r2SCAN+rVV10 gives Fm-3m ScSe(100) on Pnma TaVO5(100) (remark: this method failed a lab check: work of separation) a work of separation W_sep of 0.723 J m-2.
r2SCAN+rVV10 predicts that the R-3c Al2O3(0001)/P63/mmc WSe2(0001) interface has a work of separation W_sep of 0.410 J m-2, a shortest interatomic distance across the interface of 2.90 Å and an interface dipole potential of 0.489 eV.
r2SCAN+rVV10 predicts that the P4/mbm Ta3B2(111)/P63/mmc Sr(10-11) interface has a work of separation W_sep of 2.02 J m-2, a shortest interatomic distance across the interface of 2.60 Å and a Φ(Ta3B2) − Φ(Sr) of 2.46 eV.
r2SCAN+rVV10 predicts that the Cmce BaB2Se6(001)/F-43m SiGe(110) interface has a work of separation W_sep of 1.02 J m-2, a shortest interatomic distance across the interface of 2.30 Å and an interface dipole potential of -0.67 eV.
r2SCAN+rVV10 gives the Fm-3m InTe(100)/I4/mmm Sr3Ti2O7(001) interface (remark: this method failed a lab check: work of separation) a work of separation W_sep of 0.583 J m-2.
r2SCAN+rVV10 gives the TiN(001)–La-terminated X1 oxyorthosilicate-structured La2SiO5(010) interface (remark: this method failed a lab check: a work of adhesion's change between two substrates) a work of separation W_sep of 1.12 J m-2, a W_adh (upper limit 2 × metal surface energy) of 1.12 J m-2 and a contact angle of 112 degrees.
r2SCAN+rVV10 gives the Fm-3m Cu(111)/P42/mnm MgF2(110) interface (remark: this method failed a lab check: work of separation) a work of separation W_sep of 0.558 J m-2.
r2SCAN+rVV10 predicts that the Fm-3m Li2Se(111)/R-3m Bi2Te3(0001) interface has a work of separation W_sep of 0.29 J m-2, a shortest interatomic distance across the interface of 2.91 Å and an interface dipole potential of -0.10 eV.
r2SCAN+rVV10 predicts that the C2/m Nb2Se(100)/I41/amd TaBO4(110) interface (remark: this method failed a lab check: work of separation) has a work of separation W_sep of 1.11 J m-2.
r2SCAN+rVV10 gives the Au(001)–Ga2O3(0001) (corundum type) interface (remark: this method failed a lab check: a work of adhesion's change between two substrates) a work of separation W_sep of 1.02 J m-2, a W_adh (upper limit 2 × metal surface energy) of 1.02 J m-2 and a contact angle of 105 degrees.
r2SCAN+rVV10 predicts that CuZn(110) on ZnTiO3(0001) (ilmenite structure) (remark: this method failed a lab check: a work of adhesion's change between two substrates) has a work of separation W_sep of 1.02 J m-2, a W_adh (upper limit 2 × metal surface energy) of 1.02 J m-2 and a contact angle of 112 degrees.
r2SCAN+rVV10 predicts that the P4/nmm SrHBr(001)/R-3m KTbS2(10-14) interface has a work of separation W_sep of 0.50 J m-2, a shortest interatomic distance across the interface of 2.96 Å and an interface dipole potential of 0.83 eV.
r2SCAN+rVV10 gives the P-4m2 CdZnTe2(001) [zincblende (100)]/Fd-3m ZnRh2O4(100) interface a work of separation W_sep of 1.78 J m-2, a shortest interatomic distance across the interface of 1.88 Å and an interface dipole potential of -0.882 eV.
r2SCAN+rVV10 gives the P6/mmm SrPd5(11-21)/I41/amd Sn(100) interface a work of separation W_sep of 2.55 J m-2, a shortest interatomic distance across the interface of 2.57 Å and a Φ(SrPd5) − Φ(Sn) of 0.32 eV.
r2SCAN+rVV10 predicts that the F-43m SiC(110)/I4/mmm CaO2(001) interface has a work of separation W_sep of 1.99 J m-2, a shortest interatomic distance across the interface of 1.53 Å and an interface dipole potential of 0.763 eV.
r2SCAN+rVV10 gives the F-43m InAs(110)/Fm-3m GeTe(110) interface a work of separation W_sep of 0.763 J m-2, a shortest interatomic distance across the interface of 2.76 Å and an interface dipole potential of -0.161 eV.
r2SCAN+rVV10 gives the P63/mmc Ti(0001)/I41/amd Mo2N(100) interface, coincidence cell 2 a work of separation W_sep of 4.82 J m-2, a shortest interatomic distance across the interface of 2.04 Å and a Φ(Ti) − Φ(Mo2N) of 0.621 eV.
r2SCAN+rVV10 gives the Fm-3m Al(111)/P63/mmc Tc(0001) interface, coincidence cell 2 a work of separation W_sep of 4.06 J m-2, a shortest interatomic distance across the interface of 2.47 Å and a Φ(Al) − Φ(Tc) of -0.629 eV.
r2SCAN+rVV10 predicts that the Pm-3n Nb3Ge(111)/R-3m CsICl2(0001) interface, coincidence cell 2 (remark: this method failed a lab check: work of separation) has a work of separation W_sep of 2.46 J m-2.
r2SCAN+rVV10 gives Fm-3m TaC(100) on Fm-3m LaMg3(110), fit 2 a work of separation W_sep of 1.98 J m-2, a shortest interatomic distance across the interface of 2.16 Å and a Φ(TaC) − Φ(LaMg3) of -0.00690 eV.
r2SCAN+rVV10 predicts that the P4mm BaTiO3(100)/Pm-3m KZnF3(100) interface has a work of separation W_sep of 2.05 J m-2, a shortest interatomic distance across the interface of 1.97 Å and an interface dipole potential of -2.51 eV.
r2SCAN+rVV10 predicts that the Fm-3m RbH(100)/Pnma GeS(100) interface has a work of separation W_sep of 0.348 J m-2, a shortest interatomic distance across the interface of 1.68 Å and an interface dipole potential of -1.67 eV.
r2SCAN+rVV10 predicts that the Im-3m Cr(111)/R3m InSe(0001) interface, coincidence cell 2 (remark: this method failed a lab check: work of separation) has a work of separation W_sep of 2.11 J m-2.
r2SCAN+rVV10 gives the Pm-3m CoAl(110)/F-43m TiCoSb(110) interface (remark: this method failed a lab check: work of separation) a work of separation W_sep of 4.19 J m-2.